Computed values

- Ni (R-3m): MS-B86bl net magnetic moment μ 0.70 μB/atom; vs expt.: Ni (Fm-3m): saturation moment per atom 0.6 μB (bulk value)
- Pd12TeSeS2 (Imm2): hybrid DFT (HSE06) (remark: doubtful: the cell and its end members may not have kept one structure) formation energy referenced to the Amm2 phases of Pd6SeS and Pd6TeS -0.869 meV/atom
- InAsTe3 (P2_1/c): DFT (r2SCAN) bulk modulus 10 GPa
- Cd7Ga (P-6m2): DFT (r2SCAN) density 8.11 g/cm^3, ΔE vs. competing phases 48 meV/atom, atomization energy per atom 1.24 eV/atom, electronic density of states at the Fermi level N(EF) 0.24 per eV per atom
- arsenopyrite-type RuAsS: r2SCAN with spin–orbit coupling (remark: The undoped crystal's own electrons and holes change the coefficient by 10 μV/K or more up to 10¹⁹ per cm³ at 900 K, and the second set's often at heavier doping and lower temperature too. Those values hang on the gap, and on giving electrons and holes the same relaxation time. r2SCAN usually makes a gap too narrow. HSE06 gives these bands a gap of 1.51 eV) Seebeck coefficient α (undoped, direction of maximum σ, T = 600 K) -183 μV/K, Seebeck coefficient α (undoped, direction of maximum σ, T = 900 K) -142 μV/K, S (undoped, second-best conducting axis, 600 K) 587 μV/K, S (undoped, second-best conducting axis, 900 K) 418 μV/K, intrinsic S at T = 600 K along the principal axis with the smallest σ 13 μV/K, intrinsic S at T = 900 K along the principal axis with the smallest σ -51 μV/K
- ScPt2Zn2Ga2 (R-3m): DFT (r2SCAN) G 30.8 GPa, modulus of elasticity 85.9 GPa, Poisson's coefficient ν 0.39, density 10.3 g/cm^3, hydrostatic bulk modulus 134 GPa, universal anisotropy factor AU 2.8
- Cu2InGaTe4 (I-4), (101) surface, outermost layer Te, subsurface In, from the bulk band edges: hybrid DFT (HSE06) surface electron affinity 3.93 eV
- CsPbTbCl6 (P312): r2SCAN+rVV10 formation enthalpy -2.20 eV/atom
- MgHfF6 (Fm-3m): DFT (r2SCAN) (remark: has imaginary modes) static dielectric constant 5.2
- AgInSnTe4 (I-4): r2SCAN and r2SCAN+rVV10 (remark: signs depend on the cell's orientation) clamped-ion electro-optic coefficient r41 -7.23 pm/V, clamped-ion electro-optic coefficient r63 -7.36 pm/V, clamped-ion electro-optic coefficient r51 3.66 pm/V, clamped-ion electro-optic coefficient r13 3.72 pm/V
- RhIrGa2 (P4/mmm): DFT (r2SCAN) perceptual lightness L* 74, colour parameter a* 0.00, CIELAB b* -1, C* value in CIELAB color space 1
- Sr3AuN (Pm-3m): r2SCAN+rVV10 nearest-neighbour Sr–N distance 2.57 Å, nearest-neighbour Sr–Au distance 3.63 Å
- VB (I4_1/amd), (112) surface: DFT (r2SCAN) surface formation energy 3.45 J/m^2
- LaMgPd4Sb2 (R-3m): DFT (r2SCAN) worst-axis resistivity scaling figure of merit ρ0 × λ 53.7 ×10⁻¹⁶ Ω m²
- SbP3O9 (C2221): DFT (r2SCAN) electron DOS effective mass 3.9 m_e, Nc at 300 K 1.9e+20 cm^-3, energy separation to the next conduction band 0.00 eV, hole effective mass mh* 2.3 m_e, hole DOS mass mdh 3.8 m_e, valence-band effective DOS at 300 K 1.9e+20 cm^-3
- Li3Y2PuSe6 (C2/m): hybrid DFT (HSE06) computed energy gap 2.29 eV
- Pd2Au2AgCu2 (C2/m): DFT-LDA D(E) averaged from about 0.2 eV below to about 0.2 eV above EF 0.300 states/eV per atom
- MnVSe4 (P2/m): hybrid DFT (HSE06) (remark: doubtful: it includes the strain energy of another functional's geometry) formation energy referenced to the P-3m1 phases of MnSe2 and VSe2 -10.00 meV/atom
- Be2SiC2 (P-4m2): DFT (r2SCAN) bulk modulus 218 GPa
- RbLi2InBr5Cl (P1): DFT-LDA computed energy gap 2.77 eV
- Na3Sr3Bi2Sb (P-62m): r2SCAN+rVV10 valence-band separation Ev1 − Ev2 0.07 eV
- RaLaAgTe3 (Cmcm): r2SCAN+rVV10 magnitude of the La quadrupole coupling constant 11.0 MHz, highest La NQR frequency 2.28 MHz
- LiNbIrIn (F-43m): r2SCAN with spin–orbit coupling valence-band spin-splitting energy 84 meV, conduction-band spin splitting 0.00 meV, coefficient α of the linear-in-k spin splitting in the conduction band 0.06 eV Å
- NaGdP4O12 (P2_1/c): DFT (r2SCAN) mh* (⊥ ab plane) 4.2 m_e, m*h,b 11 m_e